DFT results

- Cd3S2Se (P3m1), -3% (0001) biaxial strain: PET-MAD-S 1.6+D3(BJ) (machine-learned potential) lowest optical phonon at the zone centre (negative if imaginary) 27.82 cm⁻¹
- ordered In0.5Al0.5P (P-4m2): DFT-PBEsol lowest optical phonon at the zone centre (negative if imaginary) 58.08 cm⁻¹, mean lattice thermal conductivity at 300 K 25.09 W/(m K), lattice thermal conductivity across the c axis at 300 K 29.61 W/(m K), lattice thermal conductivity along the c axis at 300 K 16.06 W/(m K), mean lattice thermal conductivity at 300 K with a single isotope of each element 25.14 W/(m K)
- Ni3SnIn2 (P-6m2): MACE-MPA-0 (machine-learned potential) lowest optical phonon at the zone centre (negative if imaginary) 69.00 cm⁻¹
- TiMoHfC (P63mc): DFT-PBEsol lowest optical phonon at the zone centre (negative if imaginary) -57.22 cm⁻¹